With r2SCAN meta-GGA, we obtain for LaSeF (lanthanum fluoride selenide) (space group P6̄m2) (remark: signs depend on the cell's orientation) a second-harmonic coefficient (d22) of 29.7 pm/V.